DFT results

formula, symmetry, theory, heat capacity at constant pressure at 300 K by r2SCAN [J/(mol K)]
Hf4GeSi3, "P21/m, monoclinic", "r2SCAN, quasi-harmonic to first order, at constant pressure, with the electrons' part, if any", 183.2
Zr2Ru5SiB2, P4/mbm, "r2SCAN, quasi-harmonic to first order, at constant pressure, with the electrons' part, if any", 221
RbKLiFeF6, "F-43m, cubic", "r2SCAN, quasi-harmonic to first order, at constant pressure, with the electrons' part, if any", 234
RaAc2O4, "Fd-3m, cubic", "r2SCAN, quasi-harmonic to first order, at constant pressure, with the electrons' part, if any", 158.2